- Hg2Zn3SSe4 (R3m): r²SCAN+SOC (remark: doubtful: the gap is so narrow that the bands may be inverted) effective mass of electrons 0.05 m_0
- oxygen (C2/m), pressure: 4.5 GPa: rev-vdW-DF2 (remark: doubtful) effective mass of electrons 1.26 m_0
- In2Ga4AlN7 (Imm2): BEEF-vdW effective mass of electrons 0.14 m_0
- AgZnAsO4 (I-4): DFT-PBEsol effective mass of electrons 0.33 m_0
- Na2Ag2CaBr6 (C2/m): r²SCAN+rVV10 effective mass of electrons 0.32 m_0
- C14H10Cl2O2 (P-1): r²SCAN+rVV10 effective mass of electrons 3.70 m_0
- Cs2PbCl2At2 (I4/mmm): DFT-r2SCAN effective mass of electrons 0.34 m_0
- CaZnCdSeO6 (R3): DFT-r2SCAN effective mass of electrons 0.32 m_0
- cubic potassium cadmium trifluoride: DFT-r2SCAN effective mass of electrons 0.48 m_0
- NiSe6IBr (P1): r²SCAN+rVV10 (remark: doubtful) effective mass of electrons 0.82 m_0
- Au2CdZn3AlGaS8 (P1): TM effective mass of electrons 0.17 m_0
- La2ZrN2Te2 (I4/mmm): DFT-r2SCAN effective mass of electrons 0.36 m_0
- Sr4PBiS (I4mm), at 1 GPa: GLLB-SC effective mass of electrons 0.17 m_0
- Gd2Cu2O2TeS (P4mm): DFT-r2SCAN effective mass of electrons 0.48 m_0
- C2H6N10O2 (P-1), at 4.5 GPa: r²SCAN+D3(BJ) (remark: doubtful: two programs disagree under rVV10) effective mass of electrons 2.67 m_0
- Mg2TiO4 (P4322): DFT-PBEsol (remark: doubtful) effective mass of electrons 4.75 m_0
- NaBiCrMoO8 (I-4): DFT-r2SCAN effective mass of electrons 1.60 m_0
- Ba2SrZr2O7 (I4/mmm): DFT-r2SCAN effective mass of electrons 0.57 m_0
- NaCrGe2O6 (C2/c): r²SCAN+U effective mass of electrons 2.20 m_0
- GaGeBr (Cmcm): r²SCAN+rVV10 effective mass of electrons 0.12 m_0
- BaYbFe4O7 (P21): r²SCAN+U effective mass of electrons 26.00 m_0
- Li2TlBi (Fm-3m): DFT-r2SCAN effective mass of electrons 0.10 m_0
- C8H5BF3IO4 (P-1): r²SCAN+rVV10 effective mass of electrons 18.00 m_0
- Rb4Br3F (P2/c): r²SCAN+rVV10 effective mass of electrons 0.41 m_0
- Zn2Al2O5 (R3m): r²SCAN, without spin-orbit coupling, over all directions effective mass of electrons 0.34 m_0
- InNbO4 (P2/c), +2% biaxial strain in the (001) plane, other dimensions held: AM05 effective mass of electrons 1.03 m_0
- Li3NiFe3O8 (R-3m): r²SCAN+U effective mass of electrons 1.30 m_0
- 1T-Sc2CCl2: DFT (LDA) effective mass of electrons 0.44 m_0
- TlInSnBr6 (P312): r²SCAN+rVV10 effective mass of electrons 0.78 m_0
- C16H14N2O10 (P-1): r²SCAN+rVV10 effective mass of electrons 4.20 m_0
- SrCaSn2Te2S2 (P2/m): vdW-DF2 effective mass of electrons 0.27 m_0
- Ba3SrHf2Se8 (C2): DFT-PBEsol effective mass of electrons 1.86 m_0